Simulation summary

* trigonal MgZnSnF6 (P312), mobile electrons: r2SCAN + spin-orbit coupling thermopower at 300 K for a doping level of 1e+18 cm⁻³ -436 uV/K, thermopower at 300 K for a doping level of 1e+19 cm⁻³ -242 uV/K, thermopower at 300 K for a doping level of 1e+20 cm⁻³ -85 uV/K, thermopower at 300 K for a doping level of 1e+21 cm⁻³ -54 uV/K
* LaRuRhPt3 (Imma): r2SCAN ρ_calc 14.18 g/cm3, average nearest-neighbor distance 2.725 Å, length of lattice vector a 8.713 Å, b-axis lattice constant 9.472 Å, unit-cell parameter c 5.269 Å, ⟨d_NN⟩ (Ru site, 8-fold coordination) 2.656 Å
* monoclinic ordered SrSe0.25S0.75 (C2/m), N incorporated on the Se sublattice: r2SCAN+rVV10 with HSE06 band edges transition level ε(+1/0) measured from the VBM 0.60 eV, transition level ε(+1/0) measured down from the CBM 2.68 eV, transition level ε(0/−1) measured from the VBM 1.61 eV, transition level ε(0/−1) measured down from the CBM 1.67 eV
* tetragonal CuMnS2 (I-42d): r2SCAN + spin-orbit coupling spin magnetization μ₀M 0.62 T
* orthorhombic Sr4(CN2)N2 (Pnma): r2SCAN (remark: without LO-TO splitting) highest optical phonon frequency at Γ 2031 1/cm
* hexagonal Ni2ZrGe (P63/mmc): r2SCAN volume magnetization μ_0M 0.055 T, spin polarization at E_F 34 %
* D019 Fe3Ge, -1.2% biaxial strain parallel to (0001): MS2 net magnetization 1.62 Bohr magnetons per atom [experiment: unstrained Fe3Ge (hexagonal, P63/mmc): saturation moment per atom = 1.5 μB]
* trigonal CaMg2N2 (0001) covered by cubic Xe (100): r2SCAN+rVV10 with HSE06 band edges VBO (Xe relative to CaMg2N2) -4.64 eV, CBO (Xe relative to CaMg2N2) -0.978 eV
* cubic Rb2O (100) grown on cubic PbSe (100): r2SCAN+rVV10 work of separation 0.34 J m⁻², minimum distance across the interface d_min 3.46 Å
* rhombohedral barium iridate (BaIrO3) (R-3m): r2SCAN modulus of rigidity (G) 41.2 GPa, modulus of elasticity in tension 111 GPa, Poisson's ratio 0.35, ρ_calc 8.94 g/cm3, bulk modulus (K) 119 GPa, universal anisotropy index A^U 0.47 [experiment: BaIrO3 (5H, C2/m): density = 9.08 g/cm³ (crystallographic density)]
* orthorhombic SrPtO3 (Cmcm): r2SCAN calculated electronic band gap 1.38 eV
* GaSnO2 (R-3m): r2SCAN g(E_F) 0.10 per eV per atom